Calculated properties

## CsSnIBr2 (P4/mmm)
r2SCAN+rVV10 shifted to the HSE06 gap results
theoretical absorption edge offset above Eg: 0.13 eV
direct optical absorption onset E_onset at 10 μm⁻¹: 1.70 eV
direct absorption coefficient at 589 nm: 20 per μm
limiting efficiency of a 0.5-micrometre-thick solar cell based on the direct absorption spectrum: 12.3 %

## Ba2PaP3 (C2/m)
r2SCAN+rVV10 shifted to the HSE06 gap results
theoretical absorption edge offset above Eg: 0.17 eV
direct optical absorption onset E_onset at 10 μm⁻¹: 1.54 eV
direct absorption coefficient at 589 nm: 37 per μm
limiting efficiency of a 0.5-micrometre-thick solar cell based on the direct absorption spectrum: 27.8 %

## CoP2O7 (P-1)
r2SCAN+U shifted to the HSE06 gap results
theoretical absorption edge offset above Eg: 0.09 eV
direct optical absorption onset E_onset at 10 μm⁻¹: 2.59 eV
direct absorption coefficient at 589 nm: 0.00 per μm
limiting efficiency of a 0.5-micrometre-thick solar cell based on the direct absorption spectrum: 14.5 %

## CaY4S7 (Cm)
r2SCAN shifted to the HSE06 gap results
theoretical absorption edge offset above Eg: 0.99 eV
direct optical absorption onset E_onset at 10 μm⁻¹: 3.69 eV
direct absorption coefficient at 589 nm: 0.00 per μm
limiting efficiency of a 0.5-micrometre-thick solar cell based on the direct absorption spectrum: 5.4 %

## C16H6F4N4 (P21/c)
r2SCAN+rVV10 shifted to the HSE06 gap results
theoretical absorption edge offset above Eg: 0.00 eV
direct optical absorption onset E_onset at 10 μm⁻¹: 3.55 eV
direct absorption coefficient at 589 nm: 0.00 per μm
limiting efficiency of a 0.5-micrometre-thick solar cell based on the direct absorption spectrum: 1.1 %

## KAuBr4 (P21/c)
r2SCAN+rVV10 shifted to the HSE06 gap results
theoretical absorption edge offset above Eg: 0.45 eV
direct optical absorption onset E_onset at 10 μm⁻¹: 2.49 eV
direct absorption coefficient at 589 nm: 0.48 per μm
limiting efficiency of a 0.5-micrometre-thick solar cell based on the direct absorption spectrum: 16.9 %

## Na3PaGe2S6 (C2/m)
r2SCAN shifted to the HSE06 gap results
theoretical absorption edge offset above Eg: 0.40 eV
direct optical absorption onset E_onset at 10 μm⁻¹: 3.07 eV
direct absorption coefficient at 589 nm: 0.00 per μm
limiting efficiency of a 0.5-micrometre-thick solar cell based on the direct absorption spectrum: 9.1 %

## Zn2SnSe4 (I-4)
r2SCAN+rVV10 shifted to the HSE06 gap results
theoretical absorption edge offset above Eg: 0.05 eV
direct optical absorption onset E_onset at 10 μm⁻¹: 2.71 eV
direct absorption coefficient at 589 nm: 3.6 per μm
limiting efficiency of a 0.5-micrometre-thick solar cell based on the direct absorption spectrum: 25.3 %

## K2Cd2IrO6 (C2/m)
r2SCAN shifted to the HSE06 gap results
theoretical absorption edge offset above Eg: 0.04 eV
direct optical absorption onset E_onset at 10 μm⁻¹: 1.90 eV
limiting efficiency of a 0.5-micrometre-thick solar cell based on the direct absorption spectrum: 29.2 %

## Rb3KAu2Sb2 (Pm)
r2SCAN+rVV10 shifted to the HSE06 gap results
theoretical absorption edge offset above Eg: 0.42 eV
direct optical absorption onset E_onset at 10 μm⁻¹: 2.36 eV
direct absorption coefficient at 589 nm: 2.6 per μm
limiting efficiency of a 0.5-micrometre-thick solar cell based on the direct absorption spectrum: 21.5 %

## CaAu2Br8 (I422)
r2SCAN+rVV10 shifted to the HSE06 gap results
theoretical absorption edge offset above Eg: 0.07 eV
direct optical absorption onset E_onset at 10 μm⁻¹: 1.96 eV
limiting efficiency of a 0.5-micrometre-thick solar cell based on the direct absorption spectrum: 29.9 %

## MnPuCl6 (C2/m)
r2SCAN+U+rVV10 shifted to the HSE06 gap results
theoretical absorption edge offset above Eg: 0.16 eV
limiting efficiency of a 0.5-micrometre-thick solar cell based on the direct absorption spectrum: 20.6 %

## Li2CuCo2O6 (C2/m)
r2SCAN+U shifted to the HSE06 gap results
theoretical absorption edge offset above Eg: 0.14 eV
direct optical absorption onset E_onset at 10 μm⁻¹: 1.72 eV
direct absorption coefficient at 589 nm: 37 per μm
limiting efficiency of a 0.5-micrometre-thick solar cell based on the direct absorption spectrum: 29.4 %

## ordered InTe0.75Se0.25 (Pmn21)
r2SCAN+rVV10 shifted to the HSE06 gap results
theoretical absorption edge offset above Eg: 0.64 eV
direct optical absorption onset E_onset at 10 μm⁻¹: 1.65 eV
direct absorption coefficient at 589 nm: 19 per μm
limiting efficiency of a 0.5-micrometre-thick solar cell based on the direct absorption spectrum: 9.1 %

## Ba4SnP4 (P42/nmc)
r2SCAN+rVV10 shifted to the HSE06 gap results
theoretical absorption edge offset above Eg: 0.37 eV
direct optical absorption onset E_onset at 10 μm⁻¹: 1.95 eV
direct absorption coefficient at 589 nm: 11 per μm
limiting efficiency of a 0.5-micrometre-thick solar cell based on the direct absorption spectrum: 22.6 %

## SrCaHgP2 (Cmc21)
r2SCAN+rVV10 shifted to the HSE06 gap results
theoretical absorption edge offset above Eg: 0.25 eV
direct optical absorption onset E_onset at 10 μm⁻¹: 2.20 eV
direct absorption coefficient at 589 nm: 6.7 per μm
limiting efficiency of a 0.5-micrometre-thick solar cell based on the direct absorption spectrum: 26.0 %